Calculated properties

crystal	symmetry	method	average distance from S to its 4 nearest neighbors [Å]	average distance from Se to its 4 nearest neighbors [Å]
Cu3TaSeS2Te	Cm	r²SCAN	2.335	2.465